BEEF-vdW gives CoRhNi2Cu3 intermetallic (space group #11) a magnetic moment of 0.5 μB/atom.